DFT results

| Crystal | Symmetry | Case | Method | Result |
|---|---|---|---|---|
| orthorhombic Ca2Al2O5 | Fmmm, #69 | T = 600 K | r2SCAN meta-GGA | lattice thermal conductivity (κl) along [100] 3.4 W m⁻¹ K⁻¹; lattice thermal conductivity along the b axis 2.8 W m⁻¹ K⁻¹; κL,c 3.3 W m⁻¹ K⁻¹ |
| tetragonal YbClF | P4/nmm, #129 | T = 600 K | r2SCAN meta-GGA | lattice thermal conductivity (κl) along [100] 1.7 W m⁻¹ K⁻¹; lattice thermal conductivity along the b axis 1.7 W m⁻¹ K⁻¹; κL,c 0.79 W m⁻¹ K⁻¹ |
| orthorhombic BaSrMgS3 | Pnma, #62 | T = 300 K | r²SCAN+rVV10 | lattice thermal conductivity (κl) along [100] 2.1 W m⁻¹ K⁻¹; lattice thermal conductivity along the b axis 3.1 W m⁻¹ K⁻¹; κL,c 1.7 W m⁻¹ K⁻¹ |
| Dy2W3O12 | C2/c | at 300 K | r2SCAN meta-GGA | lattice thermal conductivity 1.9 W m⁻¹ K⁻¹; lattice thermal conductivity κ_pure of isotopically pure material 1.9 W m⁻¹ K⁻¹; lattice thermal conductivity at a grain size of 100 nm 1.6 W m⁻¹ K⁻¹; lattice contribution to the thermal diffusivity 0.82 mm²/s; heat capacity at constant volume (Cv) 2.29 MJ/(m³ K); mode-heat-capacity-weighted average anharmonic linewidth as a percentage of frequency 2.7 |